Calculated properties

| compound | space group | theory | result |
|---|---|---|---|
| Sc4PN3 | Pm-3m, cubic | r²SCAN | cell volume V 107.2 Å³; number of formula units Z 1 |
| PdCo2 | P4/mmm, tetragonal | TPSS | unit cell volume (3 atoms) 47.92 Å³; volume per atom 15.97 Å³ |
| YSi2TaO8 | I-4m2, tetragonal | r²SCAN | volume of the conventional unit cell (Z = 2) 264.2 Å³; volume per atom 11.01 Å³ |
| PbZr | Fm-3m, cubic | r2SCAN+rVV10 | cell volume (8 atoms) 206.1 Å³; volume per atom 25.76 Å³ |
| VW2C3 | Cm, monoclinic | optPBE-vdW | volume of the conventional unit cell 123.1 Å³; number of formula units Z 2 |
| Pb2SeSO6 | Pm | optB88-vdW | cell volume V 157.8 Å³; number of formula units Z 1 |
| γ′-Co3Ti | - | r²SCAN | cell volume 46.16 Å³; number of formula units Z 1 |
| HfSH2 | R-3m, rhombohedral | r2SCAN+D3(BJ) | unit cell volume (hexagonal axes, Z = 6) 282.8 Å³ |